When Fm-3m PbSe(100) on top of Pnnm RuP2(101) is calculated with r2SCAN+rVV10 with HSE06 band edges, the VBM of the film relative to the substrate is 0.228 eV and the CBM of the film relative to the substrate is -0.507 eV.
We ran DFT-r2SCAN on MgCd3ZnTe5 (space group R3m) and found that its formation energy from the elements is -0.6 eV per atom.
We ran DFT-r2SCAN on BaCaZn2 (space group P4/mmm) and found that its Ba 5d contribution to N(E_F) in states per eV per Ba atom is 0.95, its Ca 3d contribution to N(E_F) in states per eV per Ca atom is 0.75 and its Zn 3d contribution to N(E_F) in states per eV per Zn atom is 0.005.
When Ca4GeSi (space group R-3m) is calculated with DFT-r2SCAN, the nearest-neighbour bond length d(Ca–Ge) is 3.10 Å and the nearest-neighbour bond length d(Ca–Si) is 3.10 Å.
When As3Ca7N2 (space group Cmmm) is calculated with r2SCAN+rVV10, the interband ε_2 averaged over 800–2500 nm is 4.2.
We ran DFT-r2SCAN on Mn3Zn5 (space group Cmmm) (remark: the magnetic order is undecided) and found that its magnetic moment per atom is 0.5 μ_B/atom.
We ran HSE06 + SOC on free carriers (electrons) in C6H4AgN5 (space group P-1) (remark: The electrons are so heavy that they may hop rather than move in bands, which the calculation assumes) and found that its S (300 K, doping 1e+18 cm⁻³) is -700 μV K⁻¹, its S (300 K, doping 1e+19 cm⁻³) is -502 μV K⁻¹, its S (300 K, doping 1e+20 cm⁻³) is -305 μV K⁻¹ and its S (300 K, doping 1e+21 cm⁻³) is -112 μV K⁻¹.
We ran DFT-r2SCAN on B12H12IK3 (space group R-3m) and found that its shear modulus is 9.6 GPa, its Young modulus is 24.1 GPa, its lateral contraction ratio ν is 0.25, its density ρ is 1.91 g/cm^3, its bulk modulus of elasticity is 16.3 GPa and its elastic anisotropy (universal index) is 0.75.
We ran DFT-r2SCAN on the (201) surface of SrPd4Sb2 (space group P42/mnm) and found that its surface energy σ is 0.9 J/m2.
When Ni2S3V (space group P21/m) is calculated with r2SCAN+rVV10, the C46 is 28.0 GPa.
Measurements on Ag2S4SiZn (Pc) find an optical gap of 3.28 eV. When Ag2S4SiZn (space group I-42m) is calculated with DFT-r2SCAN, the theoretical E_gap is 1.7 eV.
When CsO4Br (space group F-43m) (on the lattice of CsO4Cl) is calculated with r2SCAN-L, the theoretical E_gap is 3.1 eV.
We ran DFT-r2SCAN on In2Ga4AlN7 (space group Imm2) and found that its directionally averaged hole effective mass (harmonic mean) is 0.453 m₀.
When AlCoCuRu (space group P4mm) (+6.75% shear strain between [001] and [110]) is calculated with DFT-r2SCAN, the theoretical E_gap is 0.0 eV.
We ran DFT-PBEsol on AsGaMgO (space group Pca21) (remark: without LO-TO splitting) and found that its highest Γ-point phonon frequency is 444 cm^-1.
When holes in Ba4AsPO (space group Cmcm) is calculated with r2SCAN + SOC (remark: The undoped crystal's own electrons and holes change the coefficient by 10 μV/K or more up to 10¹⁸ per cm³ at 900 K, and the second set's often at heavier doping and lower temperature too. Those values hang on the gap, and on giving electrons and holes the same relaxation time. r2SCAN usually makes a gap too narrow. HSE06 gives these bands a gap of 1.19 eV), the maximum power factor per unit relaxation time (PF/τ) at room temperature is 12 ×10¹⁰ W/(m K² s) and the maximum power factor per unit relaxation time (PF/τ) at 600 K is 25 ×10¹⁰ W/(m K² s).